First-principles data

MgTi2O4 in I4_1/a, No. 88 | spin-polarised G0W0@HSE06 (with PBEsol+U's spin-orbit coupling added) | energy separation between spin-up and spin-down conduction band minima from one-shot GW on HSE06 with spin-orbit interaction: 0.00 eV | HSE06+G0W0 band gap with spin-orbit coupling: 2.36 eV | energy of the lowest unoccupied d state above the CBM (G0W0 on HSE06, with SOC): 0.00 eV
elpasolite Rb2NaCrF6 | spin-polarised G0W0@HSE06 (with r2SCAN+U's spin-orbit coupling added) | energy separation between spin-up and spin-down conduction band minima from one-shot GW on HSE06 with spin-orbit interaction: 0.71 eV | HSE06+G0W0 band gap with spin-orbit coupling: 8.57 eV | energy of the lowest unoccupied d state above the CBM (G0W0 on HSE06, with SOC): 0.00 eV
9R-BaMnO3 | spin-polarised G0W0@HSE06 (with PBEsol+U's spin-orbit coupling added) | energy separation between spin-up and spin-down conduction band minima from one-shot GW on HSE06 with spin-orbit interaction: 0.00 eV | HSE06+G0W0 band gap with spin-orbit coupling: 4.18 eV | energy of the lowest unoccupied d state above the CBM (G0W0 on HSE06, with SOC): 0.00 eV